DFT results

Task: estimate the PBEsol result for CaMgO₂ (Pmn2₁).
Answer: unit cell volume 108.2 Å³, number of atoms in the cell 8 and volume per atom 13.53 Å³

Task: estimate the HSE06 result for Pt₃Ta (Pmmn).
Answer: unit cell volume (Z = 2) 123.8 Å³ and volume per atom 15.48 Å³

Q: What does PBEsol give for tribarium tungstate (R3̄)?
A: The unit cell volume (hexagonal axes) is 1096 Å³ and the number of atoms in the cell is 60.

Q: What does PBE give for ScAlN₂ (P4/mmm)?
A: The unit cell volume is 40.61 Å³, the number of atoms in the cell is 4 and the volume per atom is 10.15 Å³.

Q: What does PBEsol give for Ge₂HfZrO₆ (Pm)?
A: The unit cell volume (10 atoms) is 140.0 Å³.

Task: estimate the LDA result for Ir₃Nb (Pm3̄m).
Answer: unit cell volume (4 atoms) 57.21 Å³

Task: estimate the r2SCAN+rVV10 result for MgH₂Te₂ (P3̄m1).
Answer: unit cell volume (5 atoms) 116.5 Å³

Task: estimate the LDA result for Hg3ZnSe4 (I-42m).
Answer: unit cell volume 421.9 Å³, number of atoms in the cell 16 and volume per atom 26.37 Å³

Task: estimate the r2SCAN result for CsSbO3 (R-3).
Answer: unit cell volume (hexagonal axes) 600.0 Å³ and number of atoms in the cell 30

Task: estimate the r2SCAN result for CdPdGd (P6̄2m).
Answer: unit cell volume 197.7 Å³ and number of atoms in the cell 9

Task: estimate the HSE06 result for SnAuBaGe₂ (I4mm).
Answer: unit cell volume (Z = 2) 246.6 Å³

Q: What does PBEsol give for NbMo₂N₃ (P6̄)?
A: The unit cell volume is 64.91 Å³ and the number of formula units Z is 1.

Task: estimate the PBEsol+U result for ZrGeO4 (I-4m2).
Answer: unit cell volume 152.4 Å³ and number of atoms in the cell 12

Task: estimate the r2SCAN result for InB₄N₃P₂ (Cm).
Answer: unit cell volume (20 atoms) 207.5 Å³

Q: What does r2SCAN+rVV10 give for Pa₃Li₄Se₈ (R3̄m)?
A: The unit cell volume (hexagonal axes, 45 atoms) is 1198 Å³ and the volume per atom is 26.63 Å³.

Task: estimate the rev-vdW-DF2 result for Pb₂SBr₂ (R3̄m) (remark: doubtful: it relaxed to a cell whose proportions differ from the given one's by over 8%).
Answer: unit cell volume (hexagonal axes, Z = 3) 473.6 Å³ and volume per atom 31.57 Å³

Task: estimate the MACE-MPA-0 (machine-learned potential) result for Tl₂NaKCl₈ (I4̄).
Answer: unit cell volume 749.3 Å³ and number of formula units Z 2

Task: estimate the mBEEF result for CaBe2N2 (I4/mcm).
Answer: unit cell volume 213.8 Å³ and number of formula units Z 4

Task: estimate the PBE result for BiCd₂AsTe₆ (P31m).
Answer: unit cell volume (Z = 1) 325.6 Å³

Task: estimate the r2SCAN result for Zr₃Ca₂O₈ (Pm).
Answer: unit cell volume (39 atoms) 508.6 Å³

Q: What does PBEsol give for NaVWO6 (P3)?
A: The unit cell volume (9 atoms) is 113.3 Å³ and the volume per atom is 12.59 Å³.

Q: What does SevenNet-0 (machine-learned potential) give for In4P2AsSb (P-42m)?
A: The unit cell volume is 236.6 Å³ and the number of formula units Z is 1.

Task: estimate the r2SCAN result for AlAgTa (P2₁/m).
Answer: unit cell volume (Z = 2) 100.4 Å³

Task: estimate the LDA result for wurtzite cadmium(II) selenide (P6₃mc).
Answer: unit cell volume 109.5 Å³, number of formula units Z 2 and volume per atom 27.38 Å³

Q: What does r2SCAN give for CaMnHf2N4 (Cmcm)?
A: The unit cell volume is 402.6 Å³ and the number of formula units Z is 4.

Q: What does r2SCAN+rVV10 give for Bi₄O₅S (P1̄)?
A: The unit cell volume is 366.0 Å³, the number of formula units Z is 2 and the volume per atom is 18.30 Å³.

Task: estimate the MACE-MPA-0 (machine-learned potential) result for AuMg₅ (R32).
Answer: unit cell volume (hexagonal axes) 367.2 Å³ and number of formula units Z 3

Q: What does PET-OMAD-S (machine-learned potential) give for InB4P5 (Cm)?
A: The unit cell volume is 271.7 Å³ and the number of formula units Z is 2.

Q: What does r2SCAN+D3 give for BiTeSe₄ (P2/m)?
A: The unit cell volume is 165.2 Å³ and the number of formula units Z is 1.

Task: estimate the GAM result for Li₂Cu₂Pd (R3̄m).
Answer: unit cell volume (hexagonal axes, Z = 3) 205.4 Å³ and volume per atom 13.70 Å³

Task: estimate the r2SCAN result for HgCo₂Y₆ (Immm).
Answer: unit cell volume 909.7 Å³, number of formula units Z 4 and volume per atom 25.27 Å³

Q: What does r2SCAN+rVV10 give for Al₂Pt₂RaLi (P3̄m1)?
A: The unit cell volume (Z = 1) is 126.9 Å³.